1. BaSrPdO2Se in I4/mmm: MACE-MPA-0 (machine-learned potential) energy of formation -1.72 eV/atom
2. YRuGa5 in P4/mmm: DFT-r2SCAN states at the Fermi level 0.31 per eV per atom